Calculated properties

MgZnSe₂ (magnesium zinc selenide) [P3m1, no. 156], (0001) in-plane biaxial strain of -0.5% by DFT (LDA) → mean electron effective mass 0.13 m_e
cubic boron arsenide, uniaxial strain ε = +1.5% along [111] by DFT-PBEsol → mean electron effective mass 0.30 m_e
alpha-calcium fluoride, 10 GPa by DFT (LDA) → mean electron effective mass 0.55 m_e
TiGeSi₂O₈ [Immm, no. 71], (100) in-plane biaxial strain of +2% by DFT-r2SCAN (remark: doubtful) → mean electron effective mass 1.13 m_e
zinc-blende indium(III) phosphide, 1.5 GPa by DFT-PBEsol → mean electron effective mass 0.05 m_e; vs experimental value: InP (F-43m) at ambient pressure: electron mass = 0.077 m_e (at Γ)
GeP₂ (germanium diphosphide) [Pmc2₁, no. 26] by r2SCAN+rVV10 → mean electron effective mass 0.38 m_e
SnSiO₄ [I4̄, no. 82] by LDA+U → mean electron effective mass 0.86 m_e
YGaN₂ (yttrium gallium nitride) [P3m1, no. 156], (112̄0) in-plane biaxial strain of -2.25% by DFT-PBEsol → mean electron effective mass 0.14 m_e
PbSO₃ (lead(II) sulfite) [P2₁/m, no. 11] by DFT-r2SCAN → mean electron effective mass 0.76 m_e
Al₃P₂N [Imm2, no. 44] by DFT-PBEsol (remark: doubtful: the gap is so narrow that the bands may be inverted) → mean electron effective mass 0.34 m_e
TlCuO2 [Cmcm] by DFT-r2SCAN → mean electron effective mass 3.02 m_e
ZnS (zinc(II) sulfide) [P6₃mc, no. 186], (0001) in-plane biaxial strain of +2% by DFT-PBEsol → mean electron effective mass 0.16 m_e; vs experimental value: unstrained ZnS (phase not stated): electron mass = 0.28 m_e (at Γ)